Computed values

A neutral vacancy on the yttrium sublattice (14-fold site) in Y$_{4}$C$_{2}$Te (space group P2$_{1}$/m) (28-atom cell, from the pure elements) was studied in DFT-LDA (remark: doubtful: it includes the strain energy of another functional's geometry), where its defect formation enthalpy ΔH$_{f}$ equals 3.0 eV.
Within HSE06+BSE, hafnon (HfSiO$_{4}$) (+3% biaxial strain in the (001) plane, other dimensions held) is found to have a binding energy of the lowest zero-momentum exciton of 1.064 eV, a first bright exciton energy E$_{X}$ of 6.080 eV and a refractive index at λ = 589 nm from the Bethe–Salpeter equation of 1.988.
Within r2SCAN meta-GGA, chlorine incorporated on the selenium sublattice (next to 1 In and 3 Zn) in Zn$_{3}$InAlSe$_{6}$ (space group R3) (1 in 18) is found to have a total magnetic moment per cell of 1 μB and a largest local spin magnetic moment μ$_{spin}$ of 0.254 μB.
Within r2SCAN with HSE06 band edges, a vacancy on the oxygen sublattice in LiTaO$_{3}$ (space group Pnma) (site 4c at 0.39 0.25 0.69, in the growth that favours it most) (remark: further charges may be stable) is found to have a formation energy (charge +2, Fermi level at VBM) of -5.55 eV, a formation energy (charge +1, Fermi level at VBM) of -1.78 eV and a formation energy (charge 0, Fermi level at VBM) of 2.27 eV.